First-principles data

With r2SCAN+U+rVV10, we obtain for Cs2NiO2 in I4/mmm an entropy of lattice vibrations at 50 K of 39.5 J/(mol K), an entropy of lattice vibrations at 100 K of 89.5 J/(mol K), an entropy of lattice vibrations at 200 K of 156.0 J/(mol K), an entropy of lattice vibrations at 298 K of 198.5 J/(mol K), an entropy of lattice vibrations at 600 K of 279.5 J/(mol K) and an entropy of lattice vibrations at 1000 K of 341.5 J/(mol K).

Calculations on glassy TaNbBiGeO$_{x}$ (Ta:Nb:Bi:Ge = 61:17:11:11) with r2SCAN+rVV10 (remark: a learned potential made the glass) yield a S$_{vib}$(300 K) of 2.51 k_B per atom and an E$_{ZPE}$ of 70.5 meV per atom.

With r2SCAN, harmonic, at constant volume, we obtain for Be2SiO4 in I-42d a r2SCAN harmonic phonon heat capacity at 298 K of 94.5 J/(mol K). When Be2SiO4 (phenacite, R-3) is measured, the heat capacity is 22.84 cal/(mol K) (298 K).

Calculations on ScCu$_{4}$ZnGa$_{2}$ in R$\bar{3}$m, No. 166 with DFT-r2SCAN yield an energy above hull (E$_{hull}$) of 92 meV per atom, a cohesive energy (E$_{coh}$) of 3.55 eV per atom, a density of states at the Fermi energy of 0.43 per eV per atom, a bare Sommerfeld coefficient of 8.08 mJ/(mol K²) and a ρ$_{calc}$ of 7.45 g/cm3.

With DFT-r2SCAN, we obtain for ScNiPtAl in F$\bar{4}$3m, No. 216 an energy above hull (E$_{hull}$) of 67 meV per atom, a cohesive energy (E$_{coh}$) of 5.42 eV per atom, a density of states at the Fermi energy of 0.34 per eV per atom, a bare Sommerfeld coefficient of 3.24 mJ/(mol K²), a ρ$_{calc}$ of 9.10 g/cm3 and a formation energy E$_{f}$ calculated with spin–orbit coupling (SOC) of -0.922 eV per atom.

With DFT-r2SCAN, we obtain for Sc$_{4}$Ir$_{3}$Ag in R$\bar{3}$m, No. 166 an energy above hull (E$_{hull}$) of 18 meV per atom, a cohesive energy (E$_{coh}$) of 5.96 eV per atom, a density of states at the Fermi energy of 0.53 per eV per atom, a bare Sommerfeld coefficient of 10.00 mJ/(mol K²), a ρ$_{calc}$ of 10.4 g/cm3 and a formation energy E$_{f}$ calculated with spin–orbit coupling (SOC) of -0.900 eV per atom.

With PBEsol+DMFT, we obtain for Hf$_{2}$NbTiN$_{4}$ in Pmm2, No. 25 a Sommerfeld coefficient γ of 6.976 mJ/(mol K²).

Calculations on IrPdZnAl in P4mm with DFT-r2SCAN yield an energy above hull (E$_{hull}$) of 76 meV per atom, a cohesive energy (E$_{coh}$) of 4.81 eV per atom, a density of states at the Fermi energy of 0.21 per eV per atom, a bare Sommerfeld coefficient of 1.96 mJ/(mol K²), a ρ$_{calc}$ of 11.85 g/cm3 and a formation energy E$_{f}$ calculated with spin–orbit coupling (SOC) of -0.726 eV per atom.

With DFT-r2SCAN, we obtain for MgB in Fmmm, No. 69 an energy above hull (E$_{hull}$) of 18 meV per atom, a cohesive energy (E$_{coh}$) of 4.07 eV per atom, a density of states at the Fermi energy of 0.20 per eV per atom, a bare Sommerfeld coefficient of 0.96 mJ/(mol K²) and a ρ$_{calc}$ of 2.30 g/cm3.

With DFT-r2SCAN, we obtain for Ca$_{3}$RuO$_{6}$ in R$\bar{3}$, No. 148 an entropy of lattice vibrations at 50 K of 8 J/(mol K), an entropy of lattice vibrations at 100 K of 40 J/(mol K), an entropy of lattice vibrations at 200 K of 121 J/(mol K), an entropy of lattice vibrations at 298 K of 193 J/(mol K), an entropy of lattice vibrations at 600 K of 346 J/(mol K) and an entropy of lattice vibrations at 1000 K of 469 J/(mol K).

With r2SCAN+rVV10, we obtain for glassy Ga–Si–Sb–S (13 at.% Ga, 7 at.% Si, 50 at.% Sb and 30 at.% S) (remark: a learned potential made the glass; the alloy has partly unmixed) a S$_{vib}$(300 K) of 4.59 k_B per atom and an E$_{ZPE}$ of 32.0 meV per atom.

Calculations on ScAu$_{3}$Al$_{7}$ in R$\bar{3}$c, No. 167 with DFT-r2SCAN yield an energy above hull (E$_{hull}$) of 31 meV per atom, a cohesive energy (E$_{coh}$) of 4.08 eV per atom, a density of states at the Fermi energy of 0.19 per eV per atom, a bare Sommerfeld coefficient of 5.0 mJ/(mol K²), a ρ$_{calc}$ of 7.16 g/cm3 and a formation energy E$_{f}$ calculated with spin–orbit coupling (SOC) of -0.532 eV per atom.